Simulation summary

r²SCAN gives Y2Cu12Al5 (space group R-3m) a mean Bader basin volume V_Bader of Y of 15.3 Å3, a mean Bader basin volume V_Bader of Cu of 15.8 Å3 and a mean Bader basin volume V_Bader of Al of 9.8 Å3.

Meep, on r²SCAN with the gap of HSE06 gives CoSc₂RhTe₂ (space group No. 115) a polarization extinction ratio (PER) of the wire grid at 365 nm of 35.2 dB and an optical transmission through the wire-grid polarizer (WGP) at 365 nm of 63 %.